Computed values

crystal	symmetry	method	result
Sc2InGaN4 (scandium indium gallium nitride)	P2/m	SevenNet-l3i5 (machine-learned potential)	volume of the conventional unit cell 92.38 Å³; number of formula units Z 1
BiCuPtS3	P212121	r2SCAN+rVV10	volume of the conventional unit cell 476.6 Å³; number of atoms in the cell 24; volume per atom 19.86 Å³
MgCo3O4 (magnesium cobalt oxide)	P3m1	DFT (PBEsol)	volume of the conventional unit cell 89.87 Å³; number of formula units Z 1
Mn(N2H5)Cl3·2H2O	P2_1/c	r2SCAN+U+rVV10	volume of the conventional unit cell 739.2 Å³; number of atoms in the cell 68; volume per atom 10.87 Å³
SrCa2Ru2O7 (strontium calcium ruthenium oxide)	Cmc2_1	r2SCAN+rVV10	volume of the conventional unit cell 591.4 Å³; number of formula units Z 4
Pd5GaP (palladium gallium phosphide)	P4/mmm	HSEsol	volume of the conventional unit cell (Z = 1) 99.95 Å³; volume per atom 14.28 Å³
ordered Sn0.5Ge0.5	P-6m2	DFT (PBEsol)	volume of the conventional unit cell 229.0 Å³; number of atoms in the cell 8
InMnAsO5	P4/nmm	r2SCAN+U+rVV10	volume of the conventional unit cell (Z = 2) 210.2 Å³
Sn2ZnMgSe3Te	Cm	MACE-MPA-0 (machine-learned potential)	volume of the conventional unit cell 459.8 Å³; number of atoms in the cell 16
Fe-Co-Pd compound Fe2CoPd	Pmmm	DFT (PBE)	volume of the conventional unit cell (4 atoms) 50.85 Å³; volume per atom 12.71 Å³
rock-salt GeSe	-	r2SCAN+SOC	volume of the conventional unit cell (Z = 4) 177.3 Å³; volume per atom 22.17 Å³
Co-Pt-Pd-Ni compound CoPtPdNi	Pmmm	PET-OMat-S (machine-learned potential)	volume of the conventional unit cell (Z = 1) 53.20 Å³; volume per atom 13.30 Å³
LuYOsMg	F-43m	DFT (PBEsol)	volume of the conventional unit cell 330.4 Å³; number of atoms in the cell 16
Ba-Mg-Ir compound BaMg2Ir2	I4/mmm	r2SCAN meta-GGA	volume of the conventional unit cell (10 atoms) 221.4 Å³
NaCuMnSe2 (sodium copper manganese selenide)	P3m1	r2SCAN meta-GGA	volume of the conventional unit cell 103.8 Å³; number of formula units Z 1
Hf4P (hafnium phosphide)	Pm-3m	MACE-MPA-0 (machine-learned potential)	volume of the conventional unit cell 110.7 Å³; number of formula units Z 1
BeZn4SeTe4	Imm2	DFT (PBEsol)	volume of the conventional unit cell 509.6 Å³; number of atoms in the cell 20
Zr3Si3N8	Pm	DFT (PBEsol)	volume of the conventional unit cell 186.2 Å³; number of atoms in the cell 14
La2FeTe (lanthanum iron telluride)	R-3m	DFT (PBEsol)	volume of the conventional unit cell (hexagonal axes, Z = 3) 339.4 Å³; volume per atom 28.29 Å³
LiBa2CuP2 (lithium barium copper phosphide)	P-6m2	PET-MAD-S 1.6+D3(BJ) (machine-learned potential)	volume of the conventional unit cell (Z = 1) 142.1 Å³; volume per atom 23.69 Å³
AgCd2AlTe4	I-42m	DFT (PBEsol)	volume of the conventional unit cell 512.1 Å³; number of atoms in the cell 16
FeNi2Se4	C2/m	SevenNet-0 (machine-learned potential)	volume of the conventional unit cell (Z = 2) 232.5 Å³
ZnBa2TeO6	R-3m	HSEsol	volume of the conventional unit cell (hexagonal axes, 60 atoms) 819.0 Å³
BaScTi2O6	P4/mmm	MACE-MPA-0 (machine-learned potential)	volume of the conventional unit cell (10 atoms) 122.4 Å³
Ta4H3Se2S6	P-6m2	r2SCAN meta-GGA	volume of the conventional unit cell (15 atoms) 261.0 Å³
LaSc5GaN7	Cm	DFT (PBEsol)	volume of the conventional unit cell 337.4 Å³; number of formula units Z 2
Eu3HgO (europium mercury oxide)	Pm-3m	r2SCAN+rVV10	volume of the conventional unit cell 122.5 Å³; number of atoms in the cell 5; volume per atom 24.50 Å³
Sc-W compound ScW5	C2/m	r2SCAN+rVV10	volume of the conventional unit cell 195.9 Å³; number of atoms in the cell 12
Co-Ni compound Co2Ni	I4/mmm	DFT (PBEsol)	volume of the conventional unit cell 62.70 Å³; number of atoms in the cell 6
RbInTe2 (rubidium indium telluride)	I4/mcm	r2SCAN+rVV10	volume of the conventional unit cell (16 atoms) 574.6 Å³
Cd2TaN3	C2/m	PET-OMAD-S (machine-learned potential)	volume of the conventional unit cell (Z = 4) 296.1 Å³
MgTl2C2	P-3m1	PET-OMat-S (machine-learned potential)	volume of the conventional unit cell (5 atoms) 86.52 Å³; volume per atom 17.30 Å³